Computed values

compound & theory & remark & barrier height for holes going from the film to the substrate [eV] & barrier height for electrons going from the substrate to the film [eV] \\
\hline
I-42d CuAlTe2(001) on I-42d CdSnP2(100), fit 2 & r²SCAN+rVV10 with dielectric-dependent hybrid r²SCAN band edges & not checked against measurements & 0.65 & 1.59 \\
α-GaGeTe(0001)/rhombohedral Ag$_3$AsSe$_3$(11$\bar{2}$0) interface & r²SCAN+rVV10 with HSE06 band edges & - & -0.261 & -0.804 \\